DFT results

According to r2SCAN, Pr2Ni5B4 (C2/m) has an αV/3 at 300 K (r2SCAN, full QHA) of 9.5 ×10⁻⁶ K⁻¹ and a r²SCAN fraction of the positive part of CTE(300 K) compensated by modes with γi < 0 of 0.0 %. According to r2SCAN, Ca2RhH6 (Fm-3m) has an αV/3 at 300 K (r2SCAN, full QHA) of 19.2 ×10⁻⁶ K⁻¹ and a r²SCAN fraction of the positive part of CTE(300 K) compensated by modes with γi < 0 of 0.0 %. According to r2SCAN, Ni3B (trinickel boride) (Pnma) has an αV/3 at 300 K (r2SCAN, full QHA) of 10.4 ×10⁻⁶ K⁻¹ and a r²SCAN fraction of the positive part of CTE(300 K) compensated by modes with γi < 0 of 0.0 %. According to r2SCAN, CoNiBeSi (P4_2/mmc) has an αV/3 at 300 K (r2SCAN, full QHA) of 9.9 ×10⁻⁶ K⁻¹ and a r²SCAN fraction of the positive part of CTE(300 K) compensated by modes with γi < 0 of 0.0 %. According to r2SCAN, fully quasi-harmonic, Ba2LaSbO6 (R-3) has an αV/3 at 300 K (r2SCAN, full QHA) of 8.8 ×10⁻⁶ K⁻¹.